Simulation summary

[DFT (r2SCAN)] RuB2 in Pmmn, (110) surface, ending in B over Ru: isotropic surface stress f (tensile positive) = 1.7 N/m
[DFT (r2SCAN)] Y₂Co₃Ni in No. 166, (0001) surface plane, half a layer of Ni termination above Y: isotropic surface stress f (tensile positive) = 2.9 N/m
[r2SCAN+rVV10] Sr₂ZnBiP in No. 11, (10-1) surface plane, Bi termination above Sr: isotropic surface stress f (tensile positive) = -0.6 N/m
[r2SCAN+rVV10] Ba₃Cd₂As₄ in No. 12, (20-1) surface plane, half a layer of Ba termination above As: isotropic surface stress f (tensile positive) = 0.5 N/m
[DFT (r2SCAN)] Ta₅NbC₆ in No. 12, (001) surface plane, half a layer of Ta₂Nb termination above 3 C: isotropic surface stress f (tensile positive) = 0.3 N/m
[DFT (r2SCAN)] α-titanium(II) oxide, (101) surface plane, TiO termination above TiO: isotropic surface stress f (tensile positive) = 3.6 N/m
[r2SCAN+rVV10] CsCl-type stannous telluride, (111) surface plane, half a layer of Sn termination above Te: isotropic surface stress f (tensile positive) = 0.7 N/m
[DFT (r2SCAN)] scheelite strontium tungsten oxide, (001) surface plane, 2 O termination above SrW: isotropic surface stress f (tensile positive) = 0.9 N/m
[DFT (r2SCAN)] LuBiO₄ in No. 15, (010) surface plane, 2 O termination above Lu: isotropic surface stress f (tensile positive) = 1.5 N/m
[DFT (r2SCAN)] Ba₂RhPdIn₆ in No. 71, (101) surface plane, half a layer of Pd termination above 2 In: isotropic surface stress f (tensile positive) = 0.2 N/m
[DFT (r2SCAN)] BaMn₂As₂ (barium manganese arsenide) in No. 139, (101) surface plane, As termination above Mn: isotropic surface stress f (tensile positive) = -0.2 N/m
[DFT (r2SCAN)] RhSn₄ in No. 152, (10-10) surface plane, half a layer of Sn termination above Sn: isotropic surface stress f (tensile positive) = 0.6 N/m
[DFT (r2SCAN)] Hf5Si4 in P41212, (110) surface, ending in Hf5Si4 over 2 Si: isotropic surface stress f (tensile positive) = 1.4 N/m
[DFT (r2SCAN)] Cu3Au-type PtCu₃, (111) surface plane, PtCu₃ termination above PtCu₃: isotropic surface stress f (tensile positive) = 2.1 N/m
[DFT (r2SCAN)] cubic K2SiF6 in Fm-3m, (111) surface, ending in K over 3 F: isotropic surface stress f (tensile positive) = 0.3 N/m
[DFT (r2SCAN)] Np(P2S6)2 in I41/a, (100) surface, ending in PS over S: isotropic surface stress f (tensile positive) = 0.1 N/m
[DFT (r2SCAN)] CaPt4Au in F-43m, (100) surface, ending in half a plane of Au over 2 Pt: isotropic surface stress f (tensile positive) = 1.5 N/m
[r2SCAN+rVV10] Cd5TeS4 in R3m, (11-20) surface, ending in Cd5TeS4 over Cd5TeS4: isotropic surface stress f (tensile positive) = 0.3 N/m
[DFT (r2SCAN)] Sm₃FeAlS₇ in No. 173, (10-10) surface plane, half a layer of Fe termination above 2 S (remark: 4f levels left out): isotropic surface stress f (tensile positive) = -0.4 N/m
[DFT (r2SCAN)] α-molybdenum monoboride, (103) surface plane, Mo termination above Mo and B: isotropic surface stress f (tensile positive) = 3.3 N/m
[DFT (r2SCAN)] Mn₃As₂ in No. 12, (20-1) surface plane, half a layer of Mn termination above MnAs: isotropic surface stress f (tensile positive) = -0.2 N/m
[DFT (r2SCAN)] Ni₂In₃ in No. 164, (10-10) surface plane, half a layer of In termination above NiIn: isotropic surface stress f (tensile positive) = 1.5 N/m
[r2SCAN+U] AgMgNiF₆ in No. 15, (011) surface plane, F termination above 2 F: isotropic surface stress f (tensile positive) = 1.2 N/m
[DFT (r2SCAN)] Nb3Rh in Pm-3n, (110) surface, ending in half a plane of Nb over Nb and Rh: isotropic surface stress f (tensile positive) = 2.1 N/m
[DFT (r2SCAN)] SrVN2 in P21/c, (001) surface, ending in Sr over N: isotropic surface stress f (tensile positive) = -0.1 N/m
[DFT (r2SCAN)] MgCo₂B₂ in No. 139, (101) surface plane, half a layer of Mg termination above Co: isotropic surface stress f (tensile positive) = 2.8 N/m
[DFT (r2SCAN)] BaIr₂P₂ in No. 139, (001) surface plane, half a layer of Ba termination above P: isotropic surface stress f (tensile positive) = 0.8 N/m
[DFT (r2SCAN)] Ti4CrC5 in R-3m, (10-110) surface, ending in Ti4CrC5 over Ti4CrC5: isotropic surface stress f (tensile positive) = 4.2 N/m
[DFT (r2SCAN)] MoP₄ (molybdenum tetraphosphide) in No. 15, (001) surface plane, 2 P termination above Mo: isotropic surface stress f (tensile positive) = 1.0 N/m
[DFT (r2SCAN)] Nb₂₁S₈ in No. 87, (110) surface plane, half a layer of Nb termination above Nb and S: isotropic surface stress f (tensile positive) = 0.8 N/m
[r2SCAN+rVV10] Ba₂GaGeN in No. 11, (001) surface plane, Ba termination above Ge: isotropic surface stress f (tensile positive) = 0.6 N/m
[DFT (r2SCAN)] Ca₂Ru₃O₈ in No. 12, (110) surface plane, O termination above O and Ca: isotropic surface stress f (tensile positive) = 0.7 N/m